First-principles data

Q: What does PBEsol+DMFT give for BCaCo3Cu (P6/mmm, no. 191)?
A: The Sommerfeld coefficient is 43.260 mJ/(mol K²).

Q: What does PBEsol+DMFT give for the Co2Pt(100) surface (C2/m, no. 12) (7.7 Å film)?
A: The Sommerfeld coefficient is 75.81 mJ/(mol K²).

Task: estimate the PBEsol+DMFT result for Ni7Au2 (P-31m).
Answer: Sommerfeld coefficient 198.18 mJ/(mol K²)

Task: estimate the PBEsol+DMFT result for the CCrNNb(11-20) surface (R3m, no. 160) (4.6 Å film).
Answer: Sommerfeld coefficient 12.476 mJ/(mol K²)